monoclinic Ba2SnTe2S2 (space group P2_1/m) / HSE06 + spin-orbit coupling / undoped electrical conductivity over relaxation time along the best-conducting direction at 600 K 2.1e-05 ×10¹⁸ per Ω m s / undoped electrical conductivity over relaxation time along the best-conducting direction at 900 K 0.0029 ×10¹⁸ per Ω m s / electrical conductivity divided by relaxation time (undoped, second-best conducting axis, 600 K) 1.1e-05 ×10¹⁸ per Ω m s / electrical conductivity divided by relaxation time (undoped, second-best conducting axis, 900 K) 0.0013 ×10¹⁸ per Ω m s / electrical conductivity divided by relaxation time (undoped, third-best conducting axis, 600 K) 5.6e-06 ×10¹⁸ per Ω m s / electrical conductivity divided by relaxation time (undoped, third-best conducting axis, 900 K) 0.00069 ×10¹⁸ per Ω m s
rhombohedral Y2B (space group R-3m), same cell size and shape as Y2C / DFT (r2SCAN) / lowest zone-centre optic mode frequency (negative when imaginary) 112.0 cm-1
monoclinic Ti3B2O (space group C2/c) / PBEsol+DMFT / maximum long-time d-shell magnetic moment in the paramagnetic phase 0.000 μ_B / instantaneous d-shell moment (maximum over sites) 1.514 μ_B / quasiparticle mass renormalisation 1.098
monoclinic AgInSeS (space group Pc), superlattice, 2/2 stacking / hybrid DFT (HSE06) (remark: doubtful: it includes the strain energy of another functional's geometry) / ΔHf -0.44 eV per atom
orthorhombic VRu3 (space group Pmm2) / DFT (r2SCAN) / per-atom electron population of the occupied V(3d) states 3.8 / occupied V 3d band center relative to the Fermi level -2.00 eV / per-atom electron population of the occupied Ru(4d) states 7.2 / occupied Ru 4d band center relative to the Fermi level -3.01 eV
tetragonal MgIn2Ga9 (space group P4/mmm) / DFT (r2SCAN) / cell volume per atom 19.8 Å^3/atom
Mg14MnBi (space group P-6m2) / PBEsol+DMFT / maximum long-time d-shell magnetic moment in the paramagnetic phase 3.450 μ_B / instantaneous d-shell moment (maximum over sites) 3.557 μ_B
orthorhombic CaPd2Sn (space group Pmmn) / DFT (r2SCAN) / shear modulus 19.7 GPa / modulus of elasticity 52.3 GPa / Poisson ratio 0.32 / crystallographic density Dx 7.26 g cm⁻³ / B 45.7 GPa / universal anisotropy index A^U 4.9